Computed values

We ran HSE12s on a (010) slab of Ca₅S₄Se (C2/m) (8.0 Å film) and found that its calculated E_g (direct) is 3.167 eV.